Within a learned potential, harmonic, on a structure that the potential relaxed and DFT didn't, FeGeN₄Ta (P4₁22) is found to have a wavenumber of the lowest-lying q = 0 optical phonon computed with an ML potential (negative for an unstable mode) of -145 cm⁻¹, a highest Γ-point phonon frequency without LO-TO splitting (machine-learning potential) of 863 cm⁻¹, a lowest cell-doubling zone-boundary phonon frequency (MLIP, imaginary modes shown as negative) of -151 cm⁻¹, an imaginary soft-mode frequency from an ML potential (most negative value, 0 if none) of -151 cm⁻¹ and a highest phonon frequency from a machine-learned interatomic potential of 863 cm⁻¹.